Calculated properties

Y6NiAl2 in P-62m | r2SCAN | real part of the dielectric function at 633 nm 2.3 | imaginary permittivity ε″ at 633 nm 13
LaMgAg<sub>2</sub>In<sub>2</sub> in P-3m1, trigonal | r2SCAN | real part of the dielectric function at 633 nm 0.01 | imaginary permittivity ε″ at 633 nm 15
Nb6VSn in Cmmm | r2SCAN | real part of the dielectric function at 633 nm -3.3 | imaginary permittivity ε″ at 633 nm 27
Y2Ag3Au2 in Cmmm | r2SCAN | real part of the dielectric function at 633 nm -5.0 | imaginary permittivity ε″ at 633 nm 17
La2CoCu in P4/mmm | r2SCAN | real part of the dielectric function at 633 nm 4.8 | imaginary permittivity ε″ at 633 nm 15
RhPd<sub>3</sub>Si<sub>4</sub> in Pm, monoclinic | r2SCAN | real part of the dielectric function at 633 nm 7.3 | imaginary permittivity ε″ at 633 nm 17
SrAu<sub>4</sub>ZnIn in I-4m2, tetragonal | r2SCAN | real part of the dielectric function at 633 nm -13 | imaginary permittivity ε″ at 633 nm 21
CeCo4B4-type DyRh4B4 | r2SCAN | imaginary permittivity ε″ at 633 nm 20
TaPd<sub>5</sub>P in P4/mmm, tetragonal | r2SCAN | real part of the dielectric function at 633 nm 2.3 | imaginary permittivity ε″ at 633 nm 34
NiCu<sub>4</sub>Au<sub>2</sub> in I4/mmm, tetragonal | r2SCAN | real part of the dielectric function at 633 nm -8.5 | imaginary permittivity ε″ at 633 nm 21
TaRhB in Cmcm, orthorhombic | r2SCAN | real part of the dielectric function at 633 nm 4.1 | imaginary permittivity ε″ at 633 nm 25
Mg<sub>3</sub>Zn<sub>4</sub>Ga<sub>4</sub> in Immm, orthorhombic | r2SCAN | real part of the dielectric function at 633 nm 5.7 | imaginary permittivity ε″ at 633 nm 54
Ce6Mg23C in Fm-3m | r2SCAN | real part of the dielectric function at 633 nm -10 | imaginary permittivity ε″ at 633 nm 18
NbCuGe in I4/mmm, tetragonal | r2SCAN | real part of the dielectric function at 633 nm 2.6 | imaginary permittivity ε″ at 633 nm 21
Nb<sub>2</sub>Co<sub>3</sub>Ni<sub>3</sub> in Pmmm, orthorhombic | r2SCAN | real part of the dielectric function at 633 nm 5.8 | imaginary permittivity ε″ at 633 nm 51
Co<sub>2</sub>ZnIn in Pmmm, orthorhombic | r2SCAN | real part of the dielectric function at 633 nm 4.1 | imaginary permittivity ε″ at 633 nm 11
Sr<sub>2</sub>AuAl<sub>7</sub> in P4mm, tetragonal | r2SCAN | real part of the dielectric function at 633 nm -1.0 | imaginary permittivity ε″ at 633 nm 29
La<sub>4</sub>GaTeS<sub>2</sub> in P2/m, monoclinic | r²SCAN+rVV10 | real part of the dielectric function at 633 nm -0.12 | imaginary permittivity ε″ at 633 nm 7.2
YZrPd<sub>4</sub>Al<sub>2</sub> in P-6m2, hexagonal | r2SCAN | real part of the dielectric function at 633 nm -0.13 | imaginary permittivity ε″ at 633 nm 9.4
Sc<sub>6</sub>PtAl<sub>5</sub> in Cmmm, orthorhombic | r2SCAN | real part of the dielectric function at 633 nm -1.4 | imaginary permittivity ε″ at 633 nm 22
LaRu<sub>2</sub>Ga<sub>3</sub> in Cmcm, orthorhombic | r2SCAN | real part of the dielectric function at 633 nm -5.4 | imaginary permittivity ε″ at 633 nm 15
BaMg<sub>2</sub>In<sub>2</sub> in P4/mmm, tetragonal | r2SCAN | real part of the dielectric function at 633 nm -12 | imaginary permittivity ε″ at 633 nm 14
LaPt<sub>2</sub>Au<sub>3</sub> in Imm2, orthorhombic | r2SCAN | real part of the dielectric function at 633 nm 1.9 | imaginary permittivity ε″ at 633 nm 24
YCoAl<sub>11</sub> in C2/m, monoclinic | r2SCAN | real part of the dielectric function at 633 nm -18 | imaginary permittivity ε″ at 633 nm 32
Ca<sub>7</sub>Sb<sub>3</sub>N<sub>2</sub> in Cmmm, orthorhombic | r2SCAN | real part of the dielectric function at 633 nm 7.1 | imaginary permittivity ε″ at 633 nm 2.3
SrNiRhSb<sub>2</sub> in P4/nmm, tetragonal | r2SCAN | real part of the dielectric function at 633 nm -3.7 | imaginary permittivity ε″ at 633 nm 8.5
β-AuCd | r2SCAN | real part of the dielectric function at 633 nm -21 | imaginary permittivity ε″ at 633 nm 21
Sr<sub>2</sub>CaAu<sub>4</sub>Sn<sub>3</sub> in P-4m2, tetragonal | r2SCAN | real part of the dielectric function at 633 nm 2.1 | imaginary permittivity ε″ at 633 nm 19
Y<sub>5</sub>P<sub>4</sub>Te in Immm, orthorhombic | r2SCAN | real part of the dielectric function at 633 nm 10 | imaginary permittivity ε″ at 633 nm 6.3
Ba2Pt4SnSb3 in P-4m2 | r2SCAN | real part of the dielectric function at 633 nm -3.4 | imaginary permittivity ε″ at 633 nm 15
Sr<sub>2</sub>AmVO<sub>6</sub> in Fm-3m, cubic | r2SCAN | real part of the dielectric function at 633 nm 1.6 | imaginary permittivity ε″ at 633 nm 1.3
Ti<sub>3</sub>PdZn<sub>2</sub> in P4mm, tetragonal | r2SCAN | real part of the dielectric function at 633 nm 1.8 | imaginary permittivity ε″ at 633 nm 27